Computed values

NaCl-type YP
functional: DFT-r2SCAN
heat capacity at constant volume (50 K): 9.0 J/(mol K)
heat capacity at constant volume (100 K): 26.0 J/(mol K)
heat capacity at constant volume (200 K): 41.2 J/(mol K)
heat capacity at constant volume (298 K): 45.6 J/(mol K)
heat capacity at constant volume (600 K): 48.8 J/(mol K)
heat capacity at constant volume (1000 K): 49.4 J/(mol K)

tetragonal Sr<sub>5</sub>Ag<sub>2</sub>Zn (I4/mcm, #140)
functional: DFT-r2SCAN
energy above the convex hull: 3 meV/atom
cohesive energy E<sub>c</sub>: 2.22 eV atom⁻¹
D(E<sub>F</sub>): 0.57 per eV per atom
band value of the electronic specific heat coefficient: 10.88 mJ/(mol K²)
ρ<sub>calc</sub>: 4.15 g/cm^3

monoclinic RhBi<sub>4</sub>Te (C2/c, #15)
functional: r2SCAN+rVV10
energy above the convex hull: 119 meV/atom
cohesive energy E<sub>c</sub>: 3.19 eV atom⁻¹
D(E<sub>F</sub>): 0.40 per eV per atom
band value of the electronic specific heat coefficient: 5.58 mJ/(mol K²)
ρ<sub>calc</sub>: 10.16 g/cm^3
SOC-corrected formation energy: -0.067 eV atom⁻¹

TiV6Mo5 (Cmmm)
functional: DFT-r2SCAN
energy above the convex hull: 24 meV/atom
cohesive energy E<sub>c</sub>: 5.17 eV atom⁻¹
D(E<sub>F</sub>): 0.89 per eV per atom
band value of the electronic specific heat coefficient: 25.1 mJ/(mol K²)
ρ<sub>calc</sub>: 8.00 g/cm^3